DFT results

Formula	Symmetry	Functional	Remark	Result
Ba2Sr2Ca3	R-3m	r²SCAN	-	Sr quadrupolar coupling magnitude 14.2 MHz; highest Sr NQR frequency 2.37 MHz
SrNi2Rh3	P6/mmm	r²SCAN	metallic, and in good metals electrons carry most of the heat	Pugh ratio (K/G) 2.12; longitudinal elastic wave velocity (vl) 5.24 km s⁻¹; transverse sound velocity 2.82 km s⁻¹; mean acoustic wave velocity 3.15 km s⁻¹; Debye temperature 372 K; minimal lattice thermal conductivity (k_min) 0.95 W/(m K)
Tl2Se5	C2/m	GGA-PBEsol	-	E_form -0.14 eV per atom
CsNa2BiSe4	I-42m	vdW-DF-cx	doubtful	harmonic mean of the directional hole effective masses 0.677 m0